Computed values

compound & space group & theory & calculated band gap [eV] \\
\hline
Rb2AuBi & Cmcm & hybrid DFT (HSE06) & 1.33 \\
Rb3SnBr6 & R-3 & hybrid DFT (HSE06) & 1.06 \\